Calculated properties

With r2SCAN with spin–orbit coupling, we obtain for n-type carriers in trigonal Bi$_{2}$O$_{2}$S (P$\bar{3}$m1) a peak thermoelectric power factor per relaxation time at 300 K for a thermopower magnitude of 100 μV/K or more of 27 ×10¹⁰ W/(m K² s).
Calculations on n-type carriers in trigonal Ba$_{10}$P$_{6}$O$_{24}$S (P$\bar{3}$) with HSE06 with spin–orbit coupling yield a (PF/τ)_max (300 K) of 4.5 ×10¹⁰ W/(m K² s), a (PF/τ)_max (600 K) of 9.0 ×10¹⁰ W/(m K² s) and a (PF/τ)_max (900 K) of 11 ×10¹⁰ W/(m K² s).
Calculations on holes in the valence band of orthorhombic CaLiSb (Pnma) with HSE06 with spin–orbit coupling yield a (PF/τ)_max (300 K) of 2.9 ×10¹⁰ W/(m K² s), a (PF/τ)_max (600 K) of 9.6 ×10¹⁰ W/(m K² s) and a (PF/τ)_max (900 K) of 18 ×10¹⁰ W/(m K² s).
Calculations on electrons in BaBi2Se4 (Cmcm) with r2SCAN with spin–orbit coupling (remark: The undoped crystal's own electrons and holes change the coefficient by 10 μV/K or more up to 10¹⁸ per cm³ at 600 K and up to 10¹⁹ at 900 K, and the second set's often at heavier doping and lower temperature too. Those values hang on the gap, and on giving electrons and holes the same relaxation time. r2SCAN usually makes a gap too narrow. HSE06 gives these bands a gap of 0.38 eV) yield a peak thermoelectric power factor per relaxation time at 300 K for a thermopower magnitude of 100 μV/K or more of 1.5 ×10¹⁰ W/(m K² s), a peak thermoelectric power factor per relaxation time at 600 K for a thermopower magnitude of 100 μV/K or more of 4.9 ×10¹⁰ W/(m K² s) and a peak thermoelectric power factor per relaxation time at 900 K for a thermopower magnitude of 100 μV/K or more of 12 ×10¹⁰ W/(m K² s).
With r2SCAN with spin–orbit coupling, we obtain for holes in Ag2GaBO4 (I-4) (remark: The undoped crystal's own electrons and holes change the coefficient by 10 μV/K or more up to 10¹⁸ per cm³ at 600 K and up to 10¹⁹ at 900 K, and the second set's often at heavier doping and lower temperature too. Those values, of which some even have their sign reversed, hang on the gap, and on giving electrons and holes the same relaxation time. r2SCAN usually makes a gap too narrow. HSE06 gives these bands a gap of 2.03 eV) a (PF/τ)_max (300 K) of 26 ×10¹⁰ W/(m K² s), a (PF/τ)_max (600 K) of 29 ×10¹⁰ W/(m K² s) and a (PF/τ)_max (900 K) of 28 ×10¹⁰ W/(m K² s).
With HSE06 with spin–orbit coupling, we obtain for n-type carriers in monoclinic Zn$_{2}$CdS$_{3}$ (Cc) a (PF/τ)_max (300 K) of 1.8 ×10¹⁰ W/(m K² s), a (PF/τ)_max (600 K) of 4.9 ×10¹⁰ W/(m K² s) and a (PF/τ)_max (900 K) of 8.7 ×10¹⁰ W/(m K² s).
Calculations on electrons in ZrZn (Pm-3m) with r2SCAN with spin–orbit coupling (remark: The undoped crystal's own electrons and holes change the coefficient by 10 μV/K or more up to 10²⁰ per cm³ at 300 K, up to 10²¹ at 600 K and up to 10²¹ at 900 K, and the second set's often at heavier doping and lower temperature too. Those values, of which some even have their sign reversed, hang on the overlap, and on giving electrons and holes the same relaxation time. HSE06 gives these bands no gap) yield a (PF/τ)_max (300 K) of 15 ×10¹⁰ W/(m K² s), a (PF/τ)_max (600 K) of 26 ×10¹⁰ W/(m K² s) and a (PF/τ)_max (900 K) of 21 ×10¹⁰ W/(m K² s).
Calculations on n-type carriers in orthorhombic TaCaBaN$_{3}$ (Cmcm) with HSE06 with spin–orbit coupling yield a (PF/τ)_max (300 K) of 6.8 ×10¹⁰ W/(m K² s), a (PF/τ)_max (600 K) of 19 ×10¹⁰ W/(m K² s) and a (PF/τ)_max (900 K) of 42 ×10¹⁰ W/(m K² s).